Simulation summary

Formula  Symmetry  Theory  Remark  Result
magnesium gold tungsten nitride (MgAuW3N5)  R3m  r2SCAN  -  unit cell volume (hexagonal axes) 321.3 Å³; number of atoms in the cell 30; volume per atom 10.71 Å³
Hf2SSe2Te  Cm  vdW-DF-C09  -  unit cell volume (12 atoms) 299.6 Å³; volume per atom 24.97 Å³
Cu-Al compound Cu2Al3  I4/mmm  r²SCAN+rVV10  -  unit cell volume (10 atoms) 136.9 Å³
niobium oxide (Nb2O5)  Cm  PBE  -  unit cell volume (42 atoms) 551.4 Å³
MgY4P4O  P-43m  r²SCAN+rVV10  -  unit cell volume 214.1 Å³; number of atoms in the cell 10; volume per atom 21.41 Å³
barium zirconium titanium oxide (Ba3ZrTi2O9)  P-3m1  PET-MAD-S 1.6+D3(BJ) (machine-learned potential)  -  unit cell volume 199.1 Å³; number of formula units Z 1
ordered Ta0.5Nb0.5S4  P422  PET-MAD-S 1.6 (machine-learned potential)  -  unit cell volume (10 atoms) 188.1 Å³
yttrium aluminum gallium nitride (Y2AlGaN4)  C2/m  PET-MAD-S 1.6 (machine-learned potential)  -  unit cell volume 186.3 Å³; number of formula units Z 2
Zr3MoIr2  Cmmm  PBEsol  -  unit cell volume 209.5 Å³; number of atoms in the cell 12
Ni-Al compound Ni5Al  C2/m  r2SCAN  -  unit cell volume (Z = 2) 130.0 Å³
lithium niobium oxide (LiNb3O8)  P2_1/c  RPBE  -  unit cell volume 591.8 Å³; number of atoms in the cell 48; volume per atom 12.33 Å³
Cs4Mg2Zn2As3P  Fmm2  PBEsol  -  unit cell volume 1356 Å³; number of atoms in the cell 48; volume per atom 28.25 Å³
rubidium rhodium sulfide (RbRh5S8)  C2/m  HSE06  -  unit cell volume (Z = 2) 525.8 Å³; volume per atom 18.78 Å³
purple plague (AuAl2)  -  PET-OMat-S (machine-learned potential)  -  unit cell volume 221.5 Å³; number of atoms in the cell 12
Mg2Ti2CO3  R-3m  PBEsol  -  unit cell volume (hexagonal axes, Z = 3) 229.9 Å³
Pb3Cd2S2Se3  R3m  r²SCAN+rVV10  -  unit cell volume (hexagonal axes, Z = 3) 755.6 Å³; volume per atom 25.19 Å³
Hf2MoSe3Te3  P3m1  r²SCAN+rVV10  -  unit cell volume 235.3 Å³; number of formula units Z 1; volume per atom 26.14 Å³
wurtzite GaAs  P6_3mc  r2SCAN  -  unit cell volume 91.00 Å³; number of formula units Z 2; volume per atom 22.75 Å³
Hf-Nb-Sn compound HfNbSn  Fmm2  PBEsol  doubtful: it relaxed to a cell whose proportions differ from the given one's by over 8%  unit cell volume 238.0 Å³; number of formula units Z 4
sodium gallium tin sulfide (NaGaSnS4)  I-4  r²SCAN+SOC  -  unit cell volume 364.5 Å³; number of formula units Z 2
NaSc6SiBr12  R-3  r2SCAN  -  unit cell volume (hexagonal axes, Z = 3) 1663 Å³
3C-SiC  -  revPBE  -  unit cell volume 85.36 Å³; number of atoms in the cell 8
rubidium potassium sodium arsenide (RbKNaAs)  F-43m  r2SCAN  -  unit cell volume (16 atoms) 478.4 Å³
A-site-ordered perovskite CaCu3Mn4O12  -  r²SCAN+U  -  unit cell volume (Z = 2) 373.2 Å³